Computed values

Formula  Symmetry  Method  Largest acousto-optic figure of merit for longitudinal sound [10⁻¹⁵ s³/kg]  Largest Brillouin figure n⁷p²/ρv [10⁻⁹ m² s/kg]  Change of the mean refractive index with pressure [10⁻³ per GPa]  Largest stress-optic coefficient [per TPa]
β-ZnP2  P21/c  r2SCAN+rVV10  5.38  782.3  3.93  26.1